We ran HSE06 hybrid DFT on KV2Br6 [C2/m] and found that its calculated least direct gap is 1.13 eV.

We ran SevenNet-0 (machine-learned potential) on CuAlO2 [Pna21, #33] and found that its lowest optical phonon at the zone centre (negative if imaginary) is -25.65 cm⁻¹.

When PrRu2Si2 [I4/mmm] is calculated with r2SCAN meta-GGA, the nearest neighbours (Ru–Si) is 2.37 Å and the nearest neighbours (Pr–Ru) is 3.25 Å.

When Pb2MgZnS4 [Pm, #6] is calculated with PET-MAD-S 1.6 (machine-learned potential), the lowest optical phonon at the zone centre (negative if imaginary) is 30.53 cm⁻¹.